Calculations on La3Pd4 [R-3] (spin-orbit: if heavy) with isotropic Eliashberg theory in r2SCAN yield a T_c (iso. Eliashberg, r2SCAN, incl. any SOC correction) of 0.6 K.